Computed values

| compound | symmetry | theory | spin splitting between the valence band edges [eV] | opposite-spin conduction band edge above the CBM [eV] |
|---|---|---|---|---|
| Tl<sub>2</sub>NpCl<sub>6</sub> | P2<sub>1</sub>/c | r2SCAN+U | 0.35 | 0.62 |